Simulation summary

DFT-LDA gives AuIrS2 (R-3m, #166) a cell volume V (hexagonal axes) of 221.2 Å³ and a number of atoms in the cell of 12.

r2SCAN meta-GGA predicts that Ag3In4 (C2/m, #12) has a cell volume of 327.6 Å³ and a number of formula units Z of 2.

rMS-RPBEl gives AgAl3 (Cmcm, #63) a cell volume V (Z = 4) of 266.8 Å³ and a volume per atom of 16.68 Å³.

r2SCAN+D3(BJ) gives W2MoS5Te (P3m1) a volume of the conventional unit cell of 171.4 Å³ and a number of formula units Z of 1.

r2SCAN meta-GGA gives SmMg2Zr (Fm-3m) a cell volume V (16 atoms) of 404.2 Å³.

r2SCAN meta-GGA gives wurtzite MgSe a unit cell volume of 105.2 Å³ and a number of atoms in the cell of 4.

PET-OMat-S (machine-learned potential) gives AlN2W (Imm2, #44) a volume of the unit cell (Z = 2) of 77.11 Å³.

r2SCAN meta-GGA gives LiMg2CoFeS5 (P1) a volume of the unit cell (Z = 2) of 414.0 Å³.